Calculated properties

1. CsMoCl4 (P4/mmm, no. 123), transition: Néel: r2SCAN+U+rVV10 fit to orders Curie-Weiss temperature from energy mapping -333 K, spin-wave bandwidth from exchange constants fitted to magnetic orderings 55 meV, spin-wave speed c from a spin model fitted to the energies of magnetic orderings 28.6 km s⁻¹